| formula | space group | method | elastic compliance sum S11 + S12 at 0 K [1/TPa] | elastic compliance constant s13 at T = 0 K [1/TPa] | elastic compliance constant s33 at T = 0 K [1/TPa] |
|---|---|---|---|---|---|
| UFe4Al8 | I4/mmm | r2SCAN | 3.41 | -0.45 | 3.77 |
| HfZrO4 | P-4m2 | r2SCAN | 1.72 | -0.37 | 3.54 |